B2Al3N5 [R3m]
functional: DFT-PBEsol
unit-cell volume (hexagonal axes, Z = 3): 260.1 Å³

Cd(HF)(AsF6)2 [P2_1/c]
functional: DFT-r2SCAN
unit-cell volume: 901.7 Å³
number of formula units Z: 4

D023 HfAl3 [I4/mmm]
functional: vdW-DF-cx
unit-cell volume (Z = 4): 270.7 Å³

Li2CuW2O8 [P-1]
functional: DFT-PBE
unit-cell volume (Z = 1): 146.5 Å³